Within r2SCAN, YInGa2S6 (C2/c) is found to have an EFG tensor eigenvalue V_zz for Ga of -2.30 ×10²¹ V/m², a η_Q(Ga) of 0.87, a Ga quadrupolar coupling magnitude of 9.53 MHz and a max. NQR freq. (Ga) of 5.33 MHz.

Within r2SCAN+rVV10 with HSE06 band edges, an As substitutional on Se (As_Se) in antifluorite sodium selenide (Fm-3m) (defect formation energy minimized over growth conditions) is found to have a formation energy (charge +2, Fermi level at VBM) of 0.38 eV, a formation energy (charge +1, Fermi level at VBM) of 0.21 eV, a formation energy (charge 0, Fermi level at VBM) of 0.87 eV and a formation energy (charge -1, Fermi level at VBM) of 2.75 eV.

CsTlZnBr4 (P21/m) was studied in r2SCAN+rVV10, where its average Bader charge of Cs equals 0.86 e, its average Bader charge of Tl equals 0.71 e, its average Bader charge of Zn equals 1.00 e and its average Bader charge of Br equals -0.64 e.

TaNb2AlB8 (P6/mmm) was studied in r2SCAN, where its wavelength of the dip in reflectivity equals 460 nm and its dip reflectivity R_dip equals 50 %.

Within r2SCAN, CuScOTe (P4/nmm) is found to have a Pugh's ratio B/G of 2.52, a longitudinal acoustic velocity of 4.68 km/s, a shear-wave speed c_s of 2.38 km/s, an average sound velocity of 2.67 km/s, a θ_D of 310 K and a lower limit of lattice thermal conductivity of 0.80 W/(m K).

Ta4SiB (P4/mcc) was studied in r2SCAN, where its 5d orbital population per Ta atom (occupied states) equals 4.0, its band center ε_5d − E_F of occupied Ta states equals -2.62 eV, its 3p orbital population per Si atom (occupied states) equals 2.9, its band center ε_3p − E_F of occupied Si states equals -4.41 eV, its 2p orbital population per B atom (occupied states) equals 2.6 and its band center ε_2p − E_F of occupied B states equals -3.69 eV.

La6Si2C (P2_1/c) was studied in r2SCAN, where its saturation magnetisation μ_0M_s equals 0.16 T and its Fermi-level spin polarization equals 17 %.

P4/mmm MnPt(001) on C2/c Ba2ZnO3(001) was studied in r2SCAN+rVV10 (remark: this method failed a lab check: work of separation), where its work of separation per unit area equals 1.19 J m-2.

BaNi2Al3 (P6/mmm) was studied in r2SCAN, where its atomic volume equals 18 Å³ per atom.

Within r2SCAN, a (100)-oriented surface of Y6As3PSe2 (C2/m) (top layer Y2AsSe, then Y2AsP) is found to have a direction-averaged surface stress (tensile positive) of 1.5 N/m.

C9H12BrN3O4S (P-1) was studied in r2SCAN+rVV10 shifted to the HSE06 gap, where its direct absorption edge (α = 1 μm⁻¹) equals 3.58 eV, its computed optical absorption onset relative to E_g equals 0.06 eV, its direct absorption edge (α = 10 μm⁻¹) equals 3.58 eV, its direct absorption coefficient at 589 nm equals 0.00 per μm and its ideal solar conversion efficiency of a 0.5 micron thick PV cell without phonon-assisted absorption equals 0.9 %.

Within r2SCAN, Eu4LuSn3S12 (Pmc2_1) is found to have a density of electronic states at ε_F of 0.81 per eV per atom.